Computed values

| Compound | Symmetry | Case | Theory | Result |
|---|---|---|---|---|
| Ni4Pd3Cu | P4/mmm | (104) surface plane | DFT (r2SCAN) | surface energy 1.68 J/m2 |
| rhombohedral sulphur | R-3 | at 2 GPa | HSE06+D3 | calculated smallest direct gap 3.165 eV |
| HfIrCuSn | F-43m | - | DFT (r2SCAN) | energy above hull 103 meV/atom; cohesive energy 5.65 eV/atom; density 13.78 g/cm³; formation energy with spin-orbit coupling -0.489 eV/atom |
| BaPtP2 | P2/m | - | DFT (r2SCAN) | states at Fermi level with spin-orbit coupling 0.09 per eV per atom |